crystal & symmetry & method & result & expt. \\
\hline
C4 La3 Ni1 & No. 12 & r²SCAN & energy above hull 6 meV/atom; cohesive energy 6.17 eV/atom; states at Fermi level 0.54 per eV per atom; unenhanced Sommerfeld coefficient 10.16 mJ/(mol K²); density 6.29 g/cm³ & - \\
B12 Na1 Sr1 & No. 225 & r²SCAN & energy above hull 6 meV/atom; cohesive energy 5.82 eV/atom; states at Fermi level 0.11 per eV per atom; unenhanced Sommerfeld coefficient 3.5 mJ/(mol K²); density 2.76 g/cm³ & - \\
C1 Co2 & No. 58 & r²SCAN & energy above hull 251 meV/atom; cohesive energy 5.44 eV/atom; states at Fermi level 0.46 per eV per atom; unenhanced Sommerfeld coefficient 3.27 mJ/(mol K²); density 7.98 g/cm³ & density = 7.76 g/cm³ \\
Ga2 Ir2 Pd1 Zn1 Zr3 & No. 38 & r²SCAN & energy above hull 0.0 meV/atom; cohesive energy 5.59 eV/atom; states at Fermi level 0.44 per eV per atom; unenhanced Sommerfeld coefficient 9.27 mJ/(mol K²); density 10.44 g/cm³; formation energy with spin-orbit coupling -0.854 eV/atom & - \\
Pd4 Pt4 Rh1 & No. 139 & r²SCAN & energy above hull 23 meV/atom; cohesive energy 4.96 eV/atom; states at Fermi level 1.19 per eV per atom; unenhanced Sommerfeld coefficient 25.29 mJ/(mol K²); density 16.08 g/cm³; formation energy with spin-orbit coupling -0.016 eV/atom & - \\
Au1 Pt1 Sn2 Sr1 & No. 129 & r²SCAN & energy above hull 0.0 meV/atom; cohesive energy 4.23 eV/atom; states at Fermi level 0.39 per eV per atom; unenhanced Sommerfeld coefficient 4.60 mJ/(mol K²); density 9.92 g/cm³; formation energy with spin-orbit coupling -0.738 eV/atom & - \\
B3 Ga1 N4 & No. 215 & r²SCAN & mean linear thermal expansion coefficient at 300 K 2.893 10⁻⁶/K; mean Grüneisen parameter at 300 K 1.034; heat capacity at constant pressure at 300 K 93.12 J/(mol K); entropy at 298.15 K 53.568 J/(mol K) & - \\
Ag3 Co2 Ni1 & No. 156 & PBEsol+DMFT & electronic heat capacity coefficient γ 77.76 mJ/(mol K²) & - \\